Task: estimate the r2SCAN with the gap of HSE06, with independent particles result for alpha-MgH2 (P42/mnm).
Answer: largest principal refractive index at 450 nm 1.94